Computed values

formula & space group & functional & result \\
\hline
Gd$_2$Ni$_{12}$As$_7$ & P$\bar{6}$, hexagonal & r²SCAN & band centre from the Fermi level (filled shells, As 4s) -12.57 eV; electrons per atom (filled shells, As 4p) 3.8; band centre from the Fermi level (filled shells, As 4p) -4.98 eV \\
Ba$_3$Ga$_2$As$_4$ & C2/m, monoclinic & r2SCAN+rVV10 & band centre from the Fermi level (filled shells, As 4s) -10.16 eV; electrons per atom (filled shells, As 4p) 4.3; band centre from the Fermi level (filled shells, As 4p) -2.09 eV \\
Y$_4$GeS$_3$ & I4/mmm, tetragonal & r²SCAN & band centre from the Fermi level (filled shells, S 3p) -5.27 eV \\
La$_2$Ga$_2$Te & R$\bar{3}$m, rhombohedral & r2SCAN+rVV10 & band centre from the Fermi level (filled shells, Ga 4p) -2.20 eV; electrons per atom (filled shells, Te 5s) 1.6; band centre from the Fermi level (filled shells, Te 5s) -11.62 eV; electrons per atom (filled shells, Te 5p) 4.4; band centre from the Fermi level (filled shells, Te 5p) -3.37 eV \\
Y$_3$Sb$_2$As & P$\bar{3}$m1, trigonal & r2SCAN+rVV10 & band centre from the Fermi level (filled shells, As 4s) -10.65 eV; electrons per atom (filled shells, As 4p) 4.0; band centre from the Fermi level (filled shells, As 4p) -2.58 eV \\
La4BiSb2Se & P2/m & r2SCAN+rVV10 & band centre from the Fermi level (filled shells, Bi 6p) -2.22 eV; electrons per atom (filled shells, Sb 5s) 1.5; band centre from the Fermi level (filled shells, Sb 5s) -9.12 eV; electrons per atom (filled shells, Sb 5p) 3.7; band centre from the Fermi level (filled shells, Sb 5p) -2.31 eV; electrons per atom (filled shells, Se 4p) 4.6 \\
Nb2AlSb3 & P-4m2 & r²SCAN & band centre from the Fermi level (filled shells, Sb 5p) -3.77 eV \\
Hf4C2BiTe & P-6m2 & r²SCAN & band centre from the Fermi level (filled shells, Bi 6p) -3.56 eV; electrons per atom (filled shells, Te 5s) 1.6; band centre from the Fermi level (filled shells, Te 5s) -12.80 eV; electrons per atom (filled shells, Te 5p) 4.3; band centre from the Fermi level (filled shells, Te 5p) -4.46 eV \\
Y$_2$VMoSi$_2$C & Cm, monoclinic & r²SCAN & band centre from the Fermi level (filled shells, Si 3p) -2.90 eV; electrons per atom (filled shells, C 2p) 3.3; band centre from the Fermi level (filled shells, C 2p) -3.04 eV \\
TlAc$_4$I$_5$ & C2/m, monoclinic & r2SCAN+rVV10 & band centre from the Fermi level (filled shells, Ac 5f) -3.83 eV; electrons per atom (filled shells, I 5p) 5.1; band centre from the Fermi level (filled shells, I 5p) -4.85 eV \\
K$_2$Pu$_2$VS$_6$ & C2/m, monoclinic & r2SCAN+rVV10 & band centre from the Fermi level (filled shells, V 3d) -1.58 eV; electrons per atom (filled shells, S 3p) 4.6; band centre from the Fermi level (filled shells, S 3p) -2.86 eV \\
La$_5$Bi$_4$Te & Immm, orthorhombic & r2SCAN+rVV10 & band centre from the Fermi level (filled shells, Bi 6p) -2.18 eV; electrons per atom (filled shells, Te 5s) 1.6; band centre from the Fermi level (filled shells, Te 5s) -12.04 eV; electrons per atom (filled shells, Te 5p) 4.5; band centre from the Fermi level (filled shells, Te 5p) -3.80 eV \\